| Compound | Space group | Functional | Frequency of the softest polar mode [cm^-1] |
|---|---|---|---|
| yttrium titanium ruthenium oxide YTiRuO6 | P2_1/c, #14 | derived from displacements and Berry phases for the dielectric response (r2SCAN) | 115 |